Calculated properties

Within HSE06, N vacancy in beta-SrCN2 (space group R-3m) is found to have a (0/+) CTL above the VBM of 3.79 eV and a (0/+) CTL below the CBM of 0.59 eV. Within HSE06, the point defect V_{Br} in C₁₉H₁₃BrO₃S (space group P-1) is found to have a (−/0) CTL above the VBM of 2.93 eV and a (−/0) CTL below the CBM of 0.59 eV.